compound & space group & theory & result \\
\hline
carbon (C) & R$\bar{3}$m & r2SCAN+rVV10 & unit cell volume (hexagonal axes) 107.0 Å³; number of atoms in the cell 12 \\
YSc$_{2}$InC & P4/mmm & PBEsol & cell volume (Z = 1) 99.39 Å³ \\
ZrTiGeSi$_{3}$ & C2 & HSE06 & unit cell volume 187.3 Å³; number of formula units Z 2 \\
RhIr$_{4}$ & I4/m & PBEsol & unit-cell volume (Z = 2) 139.3 Å³; volume per atom 13.93 Å³ \\
ZnBe$_{2}$Te$_{3}$ & Imm2 & r2SCAN+rVV10 & cell volume V (12 atoms) 290.2 Å³; volume per atom 24.18 Å³ \\
Al2GaHf8InN4 & Imm2, No. 44 & PBEsol & volume of the conventional unit cell (32 atoms) 497.5 Å³ \\
NaMo$_{3}$S$_{3}$ & P6$_{3}$/m & r2SCAN & volume of the conventional unit cell (Z = 2) 272.6 Å³; volume per atom 19.47 Å³ \\
luzonite-type InGa$_{3}$As$_{4}$ & - & GFN1-xTB (tight binding) & volume of the conventional unit cell 194.7 Å³; number of formula units Z 1 \\
C$_{3}$Si$_{2}$ & I4$_{1}$/amd & HSE06 & cell volume (20 atoms) 184.4 Å³ \\
YPdMgGe$_{2}$ & I$\bar{4}$m2 & MACE-MPA-0 (machine-learned potential) & cell volume (10 atoms) 190.9 Å³; volume per atom 19.09 Å³ \\
Sc$_{2}$In$_{2}$GaN$_{5}$ & R$\bar{3}$m & PBEsol0 & volume of the unit cell (hexagonal axes, 30 atoms) 333.4 Å³ \\
CsTlF$_{3}$ & Fm$\bar{3}$m & PET-OMat-S (machine-learned potential) & unit cell volume 925.9 Å³; number of formula units Z 8; volume per atom 23.15 Å³ \\
Sc$_{10}$CoNi & P$\bar{1}$ & SevenNet-0 (machine-learned potential) & unit cell volume (Z = 1) 259.4 Å³ \\
CoPt$_{3}$Ni$_{2}$Ti$_{3}$ & Imm2 & PBEsol & unit cell volume 257.4 Å³; number of formula units Z 2 \\
GdO & R-3m & r2SCAN+rVV10 & unit cell volume (hexagonal axes, 12 atoms) 225.8 Å³ \\
Sc4FeSeS2 & P2/m & r2SCAN+rVV10 & unit-cell volume (Z = 1) 148.6 Å³ \\
Ca$_{2}$OCl$_{2}$ & P$\bar{3}$m1 & HSE06+D3 & cell volume (5 atoms) 107.2 Å³; volume per atom 21.44 Å³ \\
ZnBi$_{2}$O$_{6}$ & Pmn2$_{1}$ & MACE-MPA-0 (machine-learned potential) & cell volume (Z = 2) 254.2 Å³ \\
Cs$_{12}$HfSiTe$_{2}$F$_{16}$ & P$\bar{3}$m1 & r2SCAN+rVV10 & unit cell volume (Z = 1) 812.5 Å³ \\
CoZnO2 & Cm & PBEsol & cell volume V 91.76 Å³; number of formula units Z 2 \\
As3PO2S4 & P-1 & r2SCAN+D4 & unit cell volume 463.2 Å³; number of atoms in the cell 20 \\
Zr3NbC2N2 & P-6m2 & r2SCAN+D3(BJ) & conventional cell volume (Z = 1) 95.51 Å³ \\
RhAuIn3 & P3m1 & r2SCAN & cell volume (5 atoms) 102.2 Å³ \\
Cu$_{2}$ZnSiTe$_{4}$ & P1 & r2SCAN & cell volume (16 atoms) 425.5 Å³ \\